DFT results

Measurements on K3Hg11 (Immm) find a density of 10.13 g/cm³ (α-La3Al11 type, X-ray density from lattice parameters). At the r2SCAN meta-GGA level, intermetallic K₃Hg₁₁ in Immm shows an energy above hull (E_hull) of 9 meV per atom, an E_coh of 0.78 eV/atom, a density of states at the Fermi level of 0.32 per eV per atom, a γ_bare of 10.4 mJ/(mol K²), a crystallographic density D_x of 9.36 g/cm³ and a formation energy E_f calculated with spin–orbit coupling (SOC) of -0.241 eV/atom.
In experiments on NiSeO3·2H2O (P21/c), the standard entropy is 196.3 J/(mol K) for NiSeO3(H2O)2 (298.15 K, crystalline, derived from solubility product and formation enthalpy, uncertainty 22.3). At the r2SCAN+U level, NiSeO₃·2H₂O in P2₁/c shows a vibrational entropy at 50 K of 10 J/(mol K), a vibrational entropy at 100 K of 40 J/(mol K), a vibrational entropy at 200 K of 106 J/(mol K), a vibrational entropy at 298 K of 161 J/(mol K), a vibrational entropy at 600 K of 289 J/(mol K) and a vibrational entropy at 1000 K of 403 J/(mol K).
At the r2SCAN+rVV10 level, GeTaTe6 in C2/m shows an energy above hull (E_hull) of 16 meV per atom, an E_coh of 3.62 eV/atom, a density of states at the Fermi level of 0.41 per eV per atom, a γ_bare of 7.84 mJ/(mol K²), a crystallographic density D_x of 7.24 g/cm³ and a formation energy E_f calculated with spin–orbit coupling (SOC) of -0.181 eV/atom.
According to r2SCAN, harmonic, HfTaN3 in Pnma has a r2SCAN first phonon gap ω_top/ω_bottom (no gap = 1) of 1.31, a zero-point energy (r2SCAN) of 73.3 meV per atom and a DFT (r2SCAN) vibrational entropy at T = 298 K of 89.0 J/(mol K).
At the r2SCAN meta-GGA level, Pd2RhSi in Fmmm shows an energy above hull (E_hull) of 102 meV per atom, an E_coh of 5.07 eV/atom, a density of states at the Fermi level of 0.59 per eV per atom, a γ_bare of 5.52 mJ/(mol K²) and a crystallographic density D_x of 10.2 g/cm³.
At the r2SCAN meta-GGA level, intermetallic Ba₆Cu₂Sn₇ in C2/m shows an energy above hull (E_hull) of 91 meV per atom, an E_coh of 3.47 eV/atom, a density of states at the Fermi level of 0.61 per eV per atom, a γ_bare of 21.6 mJ/(mol K²), a crystallographic density D_x of 5.87 g/cm³ and a formation energy E_f calculated with spin–orbit coupling (SOC) of -0.616 eV/atom.
At the r2SCAN meta-GGA level, LaY2Si6 in P6/mmm shows an energy above hull (E_hull) of 82 meV per atom, an E_coh of 5.05 eV/atom, a density of states at the Fermi level of 0.65 per eV per atom, a γ_bare of 13.77 mJ/(mol K²) and a crystallographic density D_x of 4.49 g/cm³.
At the r2SCAN meta-GGA level, ScHfTaO₆ (scandium hafnium tantalum oxide) in P4₂nm shows a heat capacity C_v at 50 K of 24.3 J/(mol K), a heat capacity C_v at 100 K of 66.6 J/(mol K), a heat capacity C_v at 200 K of 134.1 J/(mol K), a heat capacity C_v at 298 K of 170.1 J/(mol K), a heat capacity C_v at 600 K of 207.9 J/(mol K) and a heat capacity C_v at 1000 K of 217.8 J/(mol K).